Calculated properties

Pt2BrCl5I2 (Cm) by HSE06+D3(BJ) (remark: doubtful) → V/N 25 Å³/atom
Ge$_2$As$_2$Te$_5$ (0001) deposited on BaAl$_2$O$_4$ (0001) by r2SCAN+rVV10 → W$_{sep}$ 0.413 J/m^2, minimum interfacial distance 2.93 Å, interface dipole (ID) -0.383 eV
Au$_2$Ag$_3$ (No. 139), Zn dopant on an Ag site (ZnAg) (next to 4 Ag and 8 Au), 1 of 15 replaced by PBEsol → density of electronic states g(E) within roughly 0.4 eV on either side of the Fermi level 0.245 states/eV per atom
ZrTiVN3 (P3m1), -4.5% biaxial strain in the (11-20) plane by r2SCAN → density of electronic states g(E) within roughly 0.2 eV on either side of the Fermi level 0.548 states/eV per atom, total energy per atom referenced to zero strain 74.40 meV per atom, mean in-plane stress σ$_∥$ (positive = tensile) -26.31 GPa